First-principles data

Q: What does r²SCAN give for ordered Ba₀.₅Ca₀.₅Zn (Amm2)?
A: The mean Bader charge (Ba) is 1.03 e, the mean Bader charge (Ca) is 1.25 e and the mean Bader charge (Zn) is -1.14 e.